Calculated properties

[r2SCAN+rVV10] monoclinic Ca1 Ce2 K3 S6 (C2/m): unit cell volume = 644.4 Å³, number of atoms in the cell = 24
[LDA+U] delafossite copper(I) aluminate (R-3m): unit cell volume (hexagonal axes) = 107.2 Å³, number of formula units Z = 3